Simulation summary

CaLa2Te3 (P-3m1), under +5.4% shear between [0001] and [1-100]; HSE; theoretical band gap 0.00 eV
CrSb2 (I4/mcm); HSE; theoretical band gap 0.00 eV [experiment: CrSb2 (marcasite/loellingite type, Pnnm): band gap 0.16 eV (300 to 550 K, thermal gap, from slope Eg/2kT, resistivity vs temperature)]
Y3In3PaSe8 (R-3m); HSE; theoretical band gap 1.21 eV
Bi2ZnO4 (C2/m); HSE; theoretical band gap 3.00 eV
Sc2Fe2CSn2 (C2/m), spins alternating (010) planes; r²SCAN; theoretical band gap 0.00 eV
SrSi0.75Ge0.25O3 (C2/c), random alloy; HSE; theoretical band gap 5.93 eV
HfTe2 (R-3m); HSE; theoretical band gap 0.00 eV
orthorhombic Tb2TiO5; HSE (remark: 4f levels left out); theoretical band gap 5.20 eV
MnFe (R-3m); PBEsol+SOC; theoretical band gap 0.00 eV
Sn4CdSe2Te3 (R3m); evGW0@r2SCAN; theoretical band gap 0.20 eV
Sc2MgFeC (P4/mmm); r²SCAN; theoretical band gap 0.00 eV
ZnV4(PO4)6 (P-1); r2SCAN+U; theoretical band gap 1.14 eV
SiCl3 (R-3), -2.4% equibiaxial strain in (0001), other strain components zero; r2SCAN+rVV10; theoretical band gap 5.59 eV
LuGaO3 (P63cm), start: r²SCAN; GW (G₀W₀@r2SCAN); theoretical band gap 5.21 eV
Pd3Si4 (C2/m), +3% equibiaxial strain in (100), other strain components zero; GGA-PBEsol; theoretical band gap 0.00 eV
PoO2 (Fm-3m); HSE; theoretical band gap 2.58 eV